{"compound": "Cs12C2Te5", "space_group": "P-62m", "method": "DFT (r2SCAN)", "total spin moment per formula unit [μB]": 0.00}
{"compound": "ullmannite-type IrSbS", "method": "vdW-DF3-opt2", "total spin moment per formula unit [μB]": 0.00}
{"compound": "trigonal GdW3(N3)24", "space_group": "P3", "method": "r2SCAN+rVV10", "remark": "the magnetic order is undecided", "total spin moment per formula unit [μB]": 10.00}
{"compound": "MnSi17N24", "space_group": "Pm", "method": "DFT (r2SCAN)", "total spin moment per formula unit [μB]": 0.00}
{"compound": "hexagonal Sc2Fe3Al", "space_group": "P6_3/mmc", "method": "hybrid DFT (HSE06)", "remark": "other calculations of this phase find no net moment", "total spin moment per formula unit [μB]": 5.45}
{"compound": "cubic Ti6Ni7Al16", "space_group": "Fm-3m", "method": "DFT (r2SCAN)", "total spin moment per formula unit [μB]": 0.00}
{"compound": "rhombohedral LuBr3", "space_group": "R-3", "method": "optB86b-vdW", "total spin moment per formula unit [μB]": 0.00}
{"compound": "orthorhombic IrInSn", "space_group": "Fddd", "method": "DFT (r2SCAN)", "total spin moment per formula unit [μB]": 0.00}
{"compound": "AgNiGaF6", "space_group": "P-31c", "method": "r2SCAN+U", "total spin moment per formula unit [μB]": 2.00}
{"compound": "A15 Nb3Pb", "method": "revPBE", "total spin moment per formula unit [μB]": 0.00}
{"compound": "LuVO3 perovskite", "method": "DFT (r2SCAN)", "total spin moment per formula unit [μB]": 2.0}
{"compound": "rhombohedral Y2Co2O7", "space_group": "R-3", "method": "r2SCAN+U", "total spin moment per formula unit [μB]": 0.00}
{"compound": "cubic LiBa2RuO6", "space_group": "Fm-3m", "method": "r2SCAN+D3(BJ)-ATM", "total spin moment per formula unit [μB]": 0.99}
{"compound": "monoclinic Ge2SeS3", "space_group": "C2", "method": "r2SCANh", "total spin moment per formula unit [μB]": 0.00}
{"compound": "tetragonal Sc2Ti2Sn2O", "space_group": "I4/mmm", "method": "DFT (r2SCAN)", "total spin moment per formula unit [μB]": 0.00}
{"compound": "trigonal Mg7In8SnSe16S4", "space_group": "P3m1", "method": "HSE06+D3", "total spin moment per formula unit [μB]": 0.00}